Computed values

Formula; Space group; Theory; Total magnetic moment [μB per formula unit]
BaCaAlO3Cl; P4/nmm; r²SCAN; 0.00